DFT results

- cubic CrIr₃ in Pm3̄m: SevenNet-l3i5 (machine-learned potential) frequency of the lowest Γ-point optical mode (negative values denote imaginary frequencies) 108.7 cm-1
- monoclinic ordered Sn₀.₅Si₀.₁₂₅Ge₀.₃₇₅ in Cm, -0.5% strain applied along the [001] axis: DFT-PBEsol frequency of the lowest Γ-point optical mode (negative values denote imaginary frequencies) 36.53 cm-1
- Li2GaAlSe4 in I-42m: DFT-PBEsol frequency of the lowest Γ-point optical mode (negative values denote imaginary frequencies) 76.70 cm-1, average high-frequency dielectric constant 5.615, static refractive index n(0) averaged over directions 2.370
- rhombohedral ZnInAsSe in R3m: DFT-PBEsol frequency of the lowest Γ-point optical mode (negative values denote imaginary frequencies) 44.79 cm-1
- orthorhombic Sc₂NiSb in Amm2, using the Sc₂NiAs cell parameters: DFT-HSE06 frequency of the lowest Γ-point optical mode (negative values denote imaginary frequencies) 115.7 cm-1
- tetragonal SrCuSn₂Si in I4mm: DFT-r2SCAN frequency of the lowest Γ-point optical mode (negative values denote imaginary frequencies) 86.25 cm-1
- Cd3SbClI2 in Pm: DFT-PBEsol frequency of the lowest Γ-point optical mode (negative values denote imaginary frequencies) 22.60 cm-1
- LaYPt2 in Amm2, +1.6% biaxial strain in the (001) plane, other dimensions held: DFT-r2SCAN frequency of the lowest Γ-point optical mode (negative values denote imaginary frequencies) 61.51 cm-1
- rhombohedral ordered Cd₀.₆Zn₀.₄Te in R3m, -1.5% strain applied along the [112̄0] axis: DFT-HSE06 frequency of the lowest Γ-point optical mode (negative values denote imaginary frequencies) 23.36 cm-1
- cubic mercury(II) telluride in F4̄3m, -1% strain applied along the [110] axis: DFT-r2SCAN frequency of the lowest Γ-point optical mode (negative values denote imaginary frequencies) 101.0 cm-1
- orthorhombic ordered Ga₀.₅Al₀.₅BSb₂ in Amm2: DFT-r2SCAN frequency of the lowest Γ-point optical mode (negative values denote imaginary frequencies) 57.10 cm-1, average κ_L at 300 K 38.31 W m-1 K-1, mean κ_lat of the monoisotopic crystal at T = 300 K 40.39 W m-1 K-1
- Pb2CdSn3Se6 in C2/m, on the lattice of Pb2CdSn3S6: PET-MAD-S 1.6 (machine-learned potential) frequency of the lowest Γ-point optical mode (negative values denote imaginary frequencies) 35.20 cm-1
- monoclinic Sc₂CuAgSn₂S₆ in Cm, -1% strain applied along the [100] axis: DFT-PBEsol frequency of the lowest Γ-point optical mode (negative values denote imaginary frequencies) 21.15 cm-1
- GaAl3N3As in Cm: DFT-PBEsol frequency of the lowest Γ-point optical mode (negative values denote imaginary frequencies) 100.1 cm-1
- hexagonal Nb₄AuGaC₂ in P6̄m2: PET-MAD-S 1.6 (machine-learned potential) frequency of the lowest Γ-point optical mode (negative values denote imaginary frequencies) 65.52 cm-1
- tetragonal Sc₂CuAl in P4/mmm: PET-OMat-S (machine-learned potential) frequency of the lowest Γ-point optical mode (negative values denote imaginary frequencies) 127.8 cm-1